G0W0@r2SCAN gives Mg3WN4 in I-42m, #121 a calculated minimum direct gap minus fundamental gap from G0W0, excluding exciton binding of 0.24 eV.